* RbCd2Bi2 (I4/mmm): DFT-r2SCAN mass density 7.14 g cm⁻³, ΔE vs. competing phases 21 meV atom⁻¹, E_coh per atom 1.76 eV per atom, electronic DOS g(EF) 0.43 per eV per atom
* monoclinic MnO2 (P2/m): r2SCAN+U mass density 4.72 g cm⁻³, ΔE vs. competing phases 30 meV atom⁻¹; vs experimental value: MnO2 (pyrolusite (beta, rutile type), P42/mnm): density = 5 g/cm³ (approximate value)
* hexagonal Cs3Sb (P63/mmc): HSE06@PBE calculated band gap 0.57 eV; vs experimental value: Cs3Sb (cubic, approximately NaTl type): band gap = 1.6 eV (p-type)
* CoPtAl2 (Pmc21), (010) surface, 10.3 Å film: DFT-PBE (remark: doubtful: it includes the strain energy of another functional's geometry) surface formation energy 1.93 J m⁻²
* rhombohedral ordered Hf0.5Ti0.5N (R3m): DFT-PBEsol frequency of the lowest Γ-point optical mode (negative values denote imaginary frequencies) 139.6 cm⁻¹, e-ph resistivity at 300 K (I ∥ ab) 22.22 μΩ cm, phonon-limited electrical resistivity ρc at 300 K 24.14 μΩ cm, λep 0.457, electron mean free path λ (300 K) 5.869 nm
* monoclinic ordered Sn0.5Ge0.5Bi2Te4 (Cm), 2D form, 2 layers: r2SCAN+D3(BJ) cleaving energy 0.36 J m⁻²
* tetragonal MnNaSb (P4/nmm), transition: Néel: PBE force theorem, mean field Néel temperature in the mean-field approximation (force theorem) 791 K
* rhombohedral C5HoTa4 (R-3m): DFT-PBE G 194 GPa, E 471 GPa
* Ti2B2O (P-6m2): DFT-r2SCAN mass density 4.89 g cm⁻³, ΔE vs. competing phases 67 meV atom⁻¹, E_coh per atom 6.64 eV per atom, electronic DOS g(EF) 0.11 per eV per atom
* cubic LiNNi3 (Pm-3m): DFT-r2SCAN total magnetic moment per atom 0.28 μB per atom
* monoclinic GeKLaSe4 (P21): r2SCAN+rVV10 total magnetic moment per atom 0.00 μB per atom
* monoclinic O3PdZn2 (P2/m): DFT-r2SCAN mass density 6.57 g cm⁻³, E_coh per atom 3.81 eV per atom
* cubic MnO3Sr (Pm-3m): PBEsol+DMFT at 600 K proportion of states on the magnetic ions at the poorer edge of the DMFT band gap, defined as 0 if the gap is absent or set by a broad band 56 %, mean long-time local moment on manganese in dynamical mean-field theory 2.9 μ_B
* rhombohedral ScSe2Tl (R-3m): r2SCAN+rVV10 mass density 6.59 g cm⁻³, ΔE vs. competing phases -45 meV atom⁻¹, E_coh per atom 4.45 eV per atom
* Ag2InGaSe4 (I-4), (100) surface, 15.0 Å film: r2SCAN+rVV10 (remark: doubtful: it includes the strain energy of another functional's geometry) surface formation energy 0.73 J m⁻²
* tetragonal Be3Fe (I4/mmm): DFT-r2SCAN maximum local magnetic moment 1.63 μ_B, magnetisation μ0M 0.00 T, absolute DOS spin polarization at EF 0.0 %, E(lowest non-FM order) − E(FM) -61 meV per magnetic atom
* orthorhombic CoLa4LiO8 (Cmmm): PBEsol+DMFT at 600 K, paramagnetic highest DMFT-calculated instantaneous local moment along the quantization axis 2.14 μ_B, largest PM-state long-lived site magnetic moment along one axis calculated with DMFT 2.0 μ_B, paramagnetic bandgap Eg calculated with DMFT 1.5 eV
* w-BN (P63mc), +4.5% shear strain between [1-100] and [0001]: PET-OMAD-S (machine-learned potential) strain-induced change in total energy 11.40 meV atom⁻¹, shearing stress 13.77 GPa
* hexagonal Br2CsO2Ta (P-62m): r2SCAN+rVV10 formation energy from the elements -2.36 eV per atom
* rhombohedral BiO3Sc (R3c): HSE06, on the structure from r2SCAN, of the electrons alone, at long wavelengths HSE06-calculated refractive-index anisotropy Δn 0.055, HSE06 refractive index 2.260
* tetragonal Ge2Mg2Sr (I4/mmm): DFT-r2SCAN volume 23.4 Å³ per atom
* NaPa3O8 (R-3m): optB86b-vdW mass density 8.48 g cm⁻³
* PdZnBi (F-43m): phonons alone in PBEsol, at 300 K electron mean free path λ (300 K) 8.7 nm
* K4TlI5 (C2/m): DFT-PBE mass density 3.58 g cm⁻³, ΔE vs. competing phases 0 meV atom⁻¹, E_coh per atom 2.54 eV per atom